DFT results

crystal; space group; case; theory; result
InGa2F9; P321; -; DFT (r2SCAN); "bulk/shear modulus ratio 0.80; longitudinal speed of sound 4.06 km/s; transverse wave speed c_T 2.78 km/s; average acoustic velocity 3.03 km/s; Θ_D 387 K; κ_min 0.99 W m-1 K-1"
Nb₂CoO₆; P4₂/mnm, tetragonal; -; r2SCAN+DMFT at 600 K; minimum of the magnetic-ion character at the VBM and at the CBM (DMFT, 0 if gapless or if the gap is set by a wide band) 3 %
Al₄Co₅Mn; P4/mmm, tetragonal; neutral Al monovacancy (V(Al)) (site 1 of 2), 40-site supercell; DFT (r2SCAN); "average displacement of first-nearest-neighbor atoms away from the defect site -0.096 Å; max. displacement of host atoms 0.185 Å"
SnNb₁₀Ta₂C₄P₇; P6̄m2, hexagonal; -; DFT (r2SCAN); E_f -0.90 eV per atom
AlAu; Pnma, orthorhombic; -; DFT (r2SCAN); ρ × λ (worst axis) 18.6 ×10⁻¹⁶ Ω m²
LaHS₂; P2₁/m, monoclinic; -; hybrid DFT (HSE06); "minimum distance from H to its nearest neighbors 1.341 Å; d_max from H to its first coordination shell 1.341 Å"
Ag3SnF8; C222; -; DFT (r2SCAN); "d ln μ/d ln V of the magnetic moment μ 0.00; bulk modulus 21.9 GPa"
HfSiO4; I41/amd; -2% biaxial strain in the (110) plane; SevenNet-l3i5 (machine-learned potential); lowest q = 0 optical phonon frequency ν_opt (minus sign if imaginary) 130.8 cm^-1